First-principles data

According to r²SCAN+rVV10, Ac5Pu2S12 in C2/m, no. 12 has an average atomic basin volume of actinium from Bader analysis of 25.4 Å3, an average atomic basin volume of plutonium from Bader analysis of 17.9 Å3 and an average atomic basin volume of sulfur from Bader analysis of 33.0 Å3. According to r²SCAN, Ca3ZnPu2N6 in C2/m, no. 12 has an electron effective mass for density of states calculations of 10 m_0, an effective conduction band density of states (300 K) of 8e+20 cm^-3, an energy difference from the first conduction band to the next with the same spin of 0.01 eV, a hole effective mass of 3.3 m_0, a mdh* of 7.8 m_0 and an effective density of states at the valence band edge at 300 K of 5.5e+20 cm^-3. At the r²SCAN+rVV10 level, Ba2LuInSe5 in Cmc21, no. 36 (at 600 K) shows a median velocity of phonons carrying heat along the best-conducting direction of 1.3 km/s and a median relaxation time of heat-carrying phonons along the highest-κ direction of 5.2 ps. According to r²SCAN, ScRu2 in Fd-3m has a volume per atom of 16.1 Å³ per atom. At the MS-B86bl level, TiNbAlN in P-6m2, no. 187 shows an E_f of -0.93 eV/atom. According to r²SCAN, CaFe2O4-type BaGd2O4 (at 600 K) has a 50% thermal conductivity accumulation frequency of 54 cm⁻¹ and a 90% thermal conductivity accumulation frequency of 131 cm⁻¹. According to r²SCAN with HSE06 band edges, the point defect V_S in Sc2S3 in Fddd, no. 70 (site 16e at 0.37 0.12 0.12, in the growth that favours it most) (remark: further charges may be stable) has a formation energy (charge +2, Fermi level at VBM) of -1.27 eV, a formation energy (charge +1, Fermi level at VBM) of 0.64 eV and a formation energy (charge 0, Fermi level at VBM) of 2.61 eV. At the r²SCAN level, Cu3Sb in P63/mmc, no. 194 shows an occupation n_3d per Cu atom of 9.8, a barycentre of the filled part of the Cu 3d band referenced to the Fermi energy of -3.41 eV, an occupation n_5s per Sb atom of 1.8, a barycentre of the filled part of the Sb 5s band referenced to the Fermi energy of -10.05 eV, an occupation n_5p per Sb atom of 4.0 and a barycentre of the filled part of the Sb 5p band referenced to the Fermi energy of -4.32 eV. At the r²SCAN level, AgIrTeO6 in P-31c, no. 163 (at 300 K) shows a median speed of heat-carrying phonons along the lowest-κ direction of 1.1 km/s and a median phonon lifetime (heat-carrying modes, minimum-κ direction) of 14 ps. According to r²SCAN+rVV10, NiAl(110) on a WC-terminated W2C(110) substrate has a separation work of 3.51 J m⁻², an adhesion energy Wad (capped at twice the metal's surface energy) of 3.51 J m⁻², a contact angle (CA) of 40.8 ° and an interfacial distance of 1.48 Å. According to r²SCAN, CsTl2In3F12 in R-3m has a r2SCAN-calculated gap in the absence of spin-orbit effects of 4.61 eV. At the r²SCAN level, CaZrO3 in R3c, no. 161 shows a lowest optical-branch frequency at the BZ center (negative for an imaginary mode) of 178.9 cm⁻¹. At the r²SCAN level, Zr5SnP2 in I4/mcm, no. 140 shows a CIELAB lightness of 74, an a* (CIELAB colour) of 1, a CIELAB b* (+ yellow, − blue) of 3 and a C*ab of 3. At the r²SCAN+U level, K2MnSi3O8 in P1, no. 1 shows an effective mass of electrons of 0.50 m_0. According to r²SCAN, BaFe2H6 in P6/mmm, no. 191 has a g(EF) of 0.16 per eV per atom. According to HSE06, Sc4RuPd2Zn in R-3m, no. 166 has a computed VBM–CBM gap of 0.00 eV. According to HSE06, the As_N-Si_Ga associate in hexagonal GaN has a pairing energy (> 0 is attractive) for As_N⁰ + Si_Ga⁺ -> (As_N-Si_Ga)⁺ of -0.06 eV. At the r²SCAN+rVV10 level, KVOCl4 in C2, no. 5 shows an average Bader charge of K of 0.87 e, an average Bader charge of V of 2.08 e, an average Bader charge of O of -0.75 e and an average Bader charge of Cl of -0.55 e. According to r²SCAN, ScHf2O6 in P-62m has a mass density of 9.46 g/cc, an E_hull (compound itself excluded from the hull) of 285 meV/atom, an atomization energy per atom of 7.10 eV/atom and a density of states at the Fermi energy of 0.26 per eV per atom. At the r²SCAN+D3(BJ)-ATM level, ordered Sc0.5Ga0.5N in P2/m, no. 10 shows a mean clamped-ion dielectric constant of 8.311 and a n_avg (long-wavelength limit, mean over directions) of 2.883. According to r²SCAN with spin–orbit coupling, mobile electrons in Bi2WO4(TeO3)2 in C2/c, no. 15 has a thermoelectric power at 600 K and a carrier density of 1e+18 cm⁻³ of -660 μV K⁻¹, a thermoelectric power at 600 K and a carrier density of 1e+19 cm⁻³ of -461 μV K⁻¹, a thermoelectric power at 600 K and a carrier density of 1e+20 cm⁻³ of -264 μV K⁻¹ and a thermoelectric power at 600 K and a carrier density of 1e+21 cm⁻³ of -73 μV K⁻¹. At the HSE06 level, BaBiO3 in R-3, no. 148 shows a computed energy gap including spin-orbit interaction of 0.00 eV. According to r²SCAN, RbPrHP3O10 in P-1, no. 2 has a nearest-neighbour bond length d(H–O) of 1.02 Å, a nearest-neighbour bond length d(P–O) of 1.49 Å, a nearest-neighbour bond length d(Pr–O) of 2.42 Å and a nearest-neighbour bond length d(Rb–O) of 2.85 Å. At the r²SCAN+D3(BJ) level, GaTeCl in P21/m, no. 11 shows a lowest optical-branch frequency at the BZ center (negative for an imaginary mode) of 49.10 cm⁻¹. At the r²SCAN+U level, La2NiCoO6 in P21/c, no. 14 shows an electric field gradient Vzz at La of -9.60 ×10²¹ V/m², a La-site field-gradient asymmetry parameter of 0.09, a magnitude of CQ(La) of 47.8 MHz, a frequency of the uppermost La NQR line of 10.2 MHz, an electric field gradient Vzz at Ni of 0.17 ×10²¹ V/m² and a Ni-site field-gradient asymmetry parameter of 0.99. According to r²SCAN, Hf2Ni9Sn in P4/mmm has an energy width ΔE of the hyperbolic window of 0.00 eV and an average interband dielectric loss factor ε″ over the 800–2500 nm band of 38. At the r²SCAN+rVV10 level, C9H8N4 in P42/n shows a formation energy relative to the convex hull of 484 meV/atom, an atomization energy per atom of 4.82 eV/atom and a mass density of 1.29 g/cc. At the r²SCAN level, Cd2Sn3O8 in C2/m, no. 12 shows a nearest-neighbour bond length d(Sn–O) of 2.03 Å and a nearest-neighbour bond length d(Cd–O) of 2.20 Å. At the r²SCAN level, ordered In0.4Al0.6P0.8Sb0.2 in Imm2, no. 44 (on the lattice of In2Al3As4Sb) shows a mean nearest-neighbour distance of 2.490 Å and a ⟨d⟩ from the P site to its 4 NNs of 2.545 Å. At the phonons alone in r²SCAN, at 300 K level, AlZr4N3 in P63/mmc, no. 194 shows a mean free path of conduction electrons at 300 K with the r2SCAN meta-GGA of 5.1 nm. According to r²SCAN, MgRhPt2 in P4/mmm, no. 123 has a computed VBM–CBM gap of 0.00 eV. At the r²SCAN level, RhGa2Ge in Cmcm shows a CIELAB lightness of 80, an a* (CIELAB colour) of 2, a CIELAB b* (+ yellow, − blue) of 0.00 and a C*ab of 2.